{"compound": "bismuth trioxide (Bi2O3)", "space_group": "P-421c, tetragonal", "method": "r²SCAN+rVV10", "net magnetic moment [μB/atom]": 0.00}
{"compound": "tungsten aluminum boride MAB phase", "method": "PET-MAD-S 1.6 (machine-learned potential)", "formation energy [eV/atom]": -0.34}
{"compound": "ordered Cd0.5Mg0.5O", "space_group": "R-3m, rhombohedral", "method": "MACE-MPA-0 (machine-learned potential)", "formation energy [eV/atom]": -1.95}
{"compound": "hcp Sc", "space_group": "P63/mmc", "system": "-4.5% uniaxial strain along [0001]", "method": "PET-OMAD-S (machine-learned potential)", "lowest optical phonon at the zone centre (negative if imaginary) [cm⁻¹]": 139.9}
{"compound": "SrPd2As2", "space_group": "I4/mmm, tetragonal", "method": "r²SCAN, from the optical spectrum", "plasma energy of the free electrons [eV]": 4.85}
{"compound": "MoPoTe", "space_group": "Pnma, orthorhombic", "method": "HSE06 with spin-orbit coupling", "theoretical band gap [eV]": 1.01}
{"compound": "Ta2Se", "space_group": "P4/nmm, tetragonal", "method": "vdW-DF-cx", "net magnetic moment [μB/atom]": 0.00}
{"compound": "B2 sodium fluoride", "experimental value": "NaF (Fm-3m): band gap 11.5 eV (approximate)", "method": "G₀W₀@r²SCAN", "least direct gap by G0W0 from r2SCAN [eV]": 11.95, "excess of the least direct gap over the band gap by G0W0 from r2SCAN [eV]": 0.37}